Simulation summary

At the r2SCAN meta-GGA level, GaAlN2 (space group P3m1) shows a volume of the unit cell of 43.60 Å³ and a number of formula units Z of 1.